First-principles data

Calculations on CrPd5PtTe2 (No. 107) with r2SCAN meta-GGA yield a magnetic moment of 0.00 μB per formula unit. With HSEsol, we obtain for K4YAc6Cl25 (No. 6) a magnetic moment of 0.00 μB per formula unit. With r2SCAN meta-GGA, we obtain for Au2ScRuO6 (No. 65) a magnetic moment of 0.00 μB per formula unit. With r2SCAN meta-GGA, we obtain for Nb3P7 (Cm) a magnetic moment of 0.00 μB per formula unit. Calculations on HfVZrCrN4 (No. 25) with r2SCAN+rVV10 (remark: another spin order may be lower) yield a magnetic moment of 4.66 μB per formula unit. Calculations on Tb2PbTe (No. 141) with r2SCANh (remark: 4f moments left out) yield a magnetic moment of 0.00 μB per formula unit. Calculations on gamma-tin nitride with r2SCAN meta-GGA yield a magnetic moment of 0.00 μB per formula unit. With r2SCAN meta-GGA, we obtain for Cu2FeSiS4 (No. 115) a magnetic moment of 0.00 μB per formula unit. Calculations on BaFeO3 (R3m) with r2SCAN meta-GGA yield a magnetic moment of 1.5 μB per formula unit. Calculations on CsCl-type CoSi (Pm-3m) with DFT (PBEsol) yield a magnetic moment of 0.49 μB per formula unit. Calculations on NiCoPd6 (No. 123) with LDA (VWN) yield a magnetic moment of 4.22 μB per formula unit. With r2SCAN meta-GGA, we obtain for Li7AgMg48Sc8O64 (No. 139) a magnetic moment of 0.00 μB per formula unit. With r2SCAN meta-GGA, we obtain for molybdenum trioxide (No. 159) a magnetic moment of 0.00 μB per formula unit. Calculations on thallium metaphosphate (No. 114) with r2SCAN meta-GGA yield a magnetic moment of 0.00 μB per formula unit. With r2SCAN+D4, we obtain for Li4Cu2S3 (No. 69) a magnetic moment of 0.00 μB per formula unit. Calculations on WVS2Se2 (No. 156) with PBE+D3(BJ) (remark: another spin order may be lower) yield a magnetic moment of 0.76 μB per formula unit. Calculations on Sr2MnCuP2F (Pmmn) with r2SCAN meta-GGA yield a magnetic moment of 0.00 μB per formula unit. Calculations on Ba2SrRuSe6 (I4/m) with DFT (PBEsol) (remark: another spin order may be lower) yield a magnetic moment of 0.75 μB per formula unit. Calculations on quadruple perovskite SmCu3Fe4O12 with r2SCAN meta-GGA (remark: 4f moments left out) yield a magnetic moment of 14.0 μB per formula unit. Calculations on Cr2VSe4 (C2/m) with r2SCAN meta-GGA yield a magnetic moment of 0.00 μB per formula unit. With DFT (PBEsol), we obtain for Ca2CoO3 (No. 164) (remark: another spin order may be lower) a magnetic moment of 3.0 μB per formula unit. With LDA+SOC, we obtain for ZrNbCr2Ge2 (No. 99) (remark: another spin order may be lower) a magnetic moment of 0.57 μB per formula unit. With PBE0, we obtain for Lu4Hf3O12 (No. 2) a magnetic moment of 0.00 μB per formula unit. With DFT (PBEsol), we obtain for CaCo2As2 (No. 139) a magnetic moment of 1.22 μB per formula unit. Calculations on V2SeTe3 (No. 156) with DFT-LDA (remark: another spin order may be lower) yield a magnetic moment of 0.99 μB per formula unit. Calculations on Ca3Bi2Fe2O9 (No. 36) with r2SCAN meta-GGA yield a magnetic moment of 0.00 μB per formula unit. With DFT (PBEsol), we obtain for VAu7 (No. 139) (remark: another spin order may be lower) a magnetic moment of 2.54 μB per formula unit. With r2SCAN meta-GGA, we obtain for PuRu2Si2 (No. 139) a magnetic moment of 0.00 μB per formula unit. With HSE06 hybrid DFT, we obtain for Hf2TaO5N (No. 2) a magnetic moment of 0.00 μB per formula unit. Calculations on Co4Se3S5 (No. 146) with r2SCAN+rVV10 yield a magnetic moment of 4.00 μB per formula unit. Calculations on NiAu2 (I4/mmm) with r2SCAN meta-GGA yield a magnetic moment of 0.00 μB per formula unit. Calculations on Nb11W5 (No. 221) with r2SCAN meta-GGA yield a magnetic moment of 0.00 μB per formula unit.